DFT results

| crystal | symmetry | case | functional | remark | heat of solution from its element [eV] |
|---|---|---|---|---|---|
| OsPbO3 | #227 | dilute Ti solute | DFT (r2SCAN) | it replaces Os; with a chemical potential of 0.0 eV for the replaced atom | -6.76 |
| Hf5Ge3 | #193 | dilute Ga solute | DFT (r2SCAN) | it replaces Ge; with a chemical potential of -1.13 eV for the replaced atom | -0.69 |